{"compound": "tetragonal V-Fe-Ni compound VFe3Ni12", "space_group": "P4/mmm", "method": "r²SCAN", "formation energy E_f of the most favorable swap defect between two different elements [eV]": 0.52}
{"compound": "cubic Ta-Mn-Ru-Ir compound TaMnRuIr", "space_group": "F-43m", "method": "r²SCAN", "absorption cross section per particle volume (C_abs/V) for a small sphere immersed in water, 400 to 700 nm [μm²/μm³]": 6.8, "absorption cross section per particle volume (C_abs/V) for a small sphere immersed in water, 700 to 1350 nm [μm²/μm³]": 4.0}
{"compound": "hafnium zirconium oxide (HfZrO4)", "space_group": "Pc", "system": "complex of Y substituting for Hf and Sr substituting for Hf, alloy in an ordered configuration", "method": "HSE", "remark": "the host may rearrange around Sr_Hf–Y_Hf(+2); the host may rearrange around Sr_Hf–Y_Hf(+1)", "ε(+1/+2) − Ev [eV]": 0.42, "Ec − ε(+1/+2) [eV]": 5.16}
{"compound": "TaFeRhPt", "space_group": "Pmmm", "method": "r²SCAN + SOC", "magnetization due to electron spin [T]": 0.39}
{"compound": "MgFe2O4", "space_group": "Imma", "system": "(001) surface, ending in half a plane of Fe2O4 over Fe, from the bulk band edges", "method": "HSE", "surface ionization potential [eV]": 8.57}
{"compound": "Mg2CrN3", "space_group": "Cmc21", "method": "r²SCAN + SOC", "magnetization due to electron spin [T]": 0.17}
{"compound": "orthorhombic antiperovskite Ba3SiO", "method": "r²SCAN+rVV10 shifted to the HSE06 gap", "long-wavelength refractive index": 3.69, "optical permittivity ε_opt": 13.6, "optical constant n at 589 nm": 3.14, "Δn (long-wavelength limit)": 0.013, "double refraction for 589 nm light": 0.075, "absorption threshold for vertical transitions at α = 1 μm⁻¹ [eV]": 0.66}
{"compound": "CrAsO4", "space_group": "Cmmm", "method": "r²SCAN+U and HSE06", "maximum polar LO phonon wavenumber [1/cm]": 867}
{"compound": "monoclinic Ba-Pd-Au compound Ba6Pd3Au", "space_group": "P2_1/m", "method": "r²SCAN", "ΔHf [eV/atom]": -0.52}
{"compound": "orthorhombic La-Cu-Ag compound LaCu5Ag", "space_group": "Pnma", "method": "r²SCAN", "La 5d partial density of states at the Fermi level per eV per La atom": 0.91, "La 4f partial density of states at the Fermi level per eV per La atom": 0.12, "Cu 3d partial density of states at the Fermi level per eV per Cu atom": 0.11, "Ag 4d partial density of states at the Fermi level per eV per Ag atom": 0.037}
{"compound": "trigonal yttrium gallium telluride (YGaTe)", "space_group": "P-3m1", "method": "r²SCAN", "magnetic moment per atom [μB per atom]": 0.00}
{"compound": "tetragonal Ag2CdSiTe4", "space_group": "I-4", "method": "r²SCAN", "magnetic moment per atom [μB per atom]": 0.00}